First-principles data

Compound & Space group & Theory & Formation energy [eV per atom] \\
\hline
TaVN2 & P-6 & r2SCAN & -1.28 \\
Li2Co5F12 & P-1 & PBE & -1.94 \\
intermetallic NbCo2Cu & P4/mmm & PBE & -0.01 \\
Cs2HgZnF6 & Fm-3m & r2SCAN+rVV10 & -2.56 \\
intermetallic BaPt2Al2 & P4/nmm & r2SCAN & -0.96 \\
Re3Os4N (rhenium osmium nitride) & P-6m2 & r2SCAN & -0.04 \\
NiPtInSb & P3m1 & r2SCAN & -0.42 \\
intermetallic KScPtSn & F-43m & r2SCAN & -0.35 \\
MgGa2Te4 & I-4 & r2SCAN & -0.60 \\
fluorite-type NbH2 & - & r2SCAN & -0.27 \\
SrCuSbOS2 & P21/m & r2SCAN+rVV10 & -1.39 \\
TlVMo3S8 & R-3m & r2SCAN+rVV10 & -0.96 \\